Calculated properties

Within r²SCAN, stoichiometric Ni5Ga3 is found to have a volume change on forming from the elements of -16.51 %, a heat of formation of -277.12 kJ/mol, an energy above competing phases of -3.12 kJ/mol, a Young's modulus of 197.800 GPa, a bulk modulus of 187.4 GPa and a shear modulus of 74.7 GPa.
Within r²SCAN, the Ni3Al4-based alloy with site fractions of 10/24 Fe on the Ni sublattice and 3/32 Bi on the Al sublattice (remark: it fails the test of stability) is found to have a volume change on forming from the elements of -7.68 %, a heat of formation of -0.3236 eV/atom and an energy above competing phases of 0.1288 eV/atom.
Within r²SCAN, stoichiometric PdGa5 is found to have a volume change on forming from the elements of -7.45 %, a heat of formation of -128.4 kJ/mol, an energy above competing phases of 7.2 kJ/mol, a Young's modulus of 114 GPa, a bulk modulus of 86 GPa and a shear modulus of 44 GPa.
the CoSn-based alloy with site fractions of 6/12 Ni on the Co sublattice and 6/12 Zn on the Sn sublattice was studied in r²SCAN (remark: it fails the test of stability), where its volume change on forming from the elements equals -1.93 %, its heat of formation equals -0.0822 eV/atom and its energy above competing phases equals 0.0823 eV/atom.